Computed values

CuCoNb [Imma] by GGA-PBEsol -> unit cell volume (Z = 4) 153.1 Å³
Ga4Cu2AuAg3 [Amm2] by GGA-PBEsol (remark: doubtful: it relaxed to a cell whose proportions differ from the given one's by over 8%) -> unit cell volume 309.6 Å³, number of atoms in the cell 20
B2 GaRu [Pm-3m] by r²SCAN -> unit cell volume 26.96 Å³, number of atoms in the cell 2
AlGaFe4N2 [P-6m2] by GGA-PBEsol -> unit cell volume 81.55 Å³, number of formula units Z 1
BiAuS2 [R-3m] by GGA-PBEsol -> unit cell volume (hexagonal axes) 250.0 Å³, number of formula units Z 3
scheelite strontium tungsten oxide [I4_1/a] by PBE+D3 -> unit cell volume (Z = 4) 354.7 Å³, volume per atom 14.78 Å³
CoY3C4 [C2/m] by r²SCAN -> unit cell volume 231.1 Å³, number of formula units Z 2
ordered HgSn0.5Si0.5As2 [I-4] by SG4 -> unit cell volume (16 atoms) 413.8 Å³, volume per atom 25.86 Å³
Al2RaTe4 [I422] by r²SCAN+rVV10 -> unit cell volume 511.8 Å³, number of formula units Z 2
CuCoNb2 [Pm] by PET-OMat-S (machine-learned potential) -> unit cell volume (4 atoms) 58.67 Å³
PdNa2P2 [P2_1/c] by r²SCAN+rVV10 -> unit cell volume (10 atoms) 176.2 Å³, volume per atom 17.62 Å³
TaNb5As2P4 [P1] by r²SCAN -> unit cell volume 197.5 Å³, number of atoms in the cell 12
Ba4Zn3CdSn4 [Imm2] by GGA-PBEsol -> unit cell volume 746.2 Å³, number of atoms in the cell 24
Sc4GeSe3 [Pm-3m] by r²SCAN -> unit cell volume 163.7 Å³, number of formula units Z 1
Zr12O3N [P312] by GGA-PBEsol -> unit cell volume 280.5 Å³, number of atoms in the cell 16
Ru2V3TiSi4 [Amm2] by r²SCAN -> unit cell volume (Z = 2) 271.2 Å³, volume per atom 13.56 Å³
delafossite copper(I) gallium oxide [R-3m] by r²SCAN+rVV10 -> unit cell volume (hexagonal axes) 129.5 Å³, number of atoms in the cell 12
orthorhombic-I ZrO2 [Pbca] by rigid-ion Morse (force field) -> unit cell volume (24 atoms) 284.9 Å³
layered lithium cobaltate by GGA-PBEsol -> unit cell volume (hexagonal axes) 94.80 Å³, number of atoms in the cell 12
Pb2Pd [I4/mcm] by HSE -> unit cell volume 281.6 Å³, number of atoms in the cell 12, volume per atom 23.47 Å³
In2Sc3Cu5O10 [C2/m] by r²SCAN -> unit cell volume (40 atoms) 525.6 Å³
HfMoSi [Ima2] by r²SCAN -> unit cell volume (Z = 4) 195.5 Å³
Au5Ba [P6/mmm] by PET-OMAD-S (machine-learned potential) -> unit cell volume (Z = 1) 133.6 Å³, volume per atom 22.26 Å³
ScY3Ag2 [P4/mmm] by SG4 -> unit cell volume 148.0 Å³, number of formula units Z 1, volume per atom 24.67 Å³
HgWV [Pbcm] by r²SCAN -> unit cell volume (Z = 4) 205.9 Å³
ordered PdGe0.5Si0.5 [P2_1/m] by GGA-PBEsol -> unit cell volume (8 atoms) 121.5 Å³
AlY [Pm-3m] by r²SCAN -> unit cell volume 46.71 Å³, number of formula units Z 1, volume per atom 23.35 Å³
Ga8CuAg15B8O32 [C2] by r²SCANh -> unit cell volume 1422 Å³, number of atoms in the cell 128
MgIn3 [Pm-3m] by r²SCAN -> unit cell volume 96.77 Å³, number of atoms in the cell 4, volume per atom 24.19 Å³
TcCrF6 [C2/m] by r²SCAN+U -> unit cell volume 211.4 Å³, number of formula units Z 2
ZrSSe [C2] by PET-OMAD-S (machine-learned potential) -> unit cell volume 567.7 Å³, number of atoms in the cell 24
V2TiC3 [Immm] by r²SCAN -> unit cell volume (12 atoms) 111.2 Å³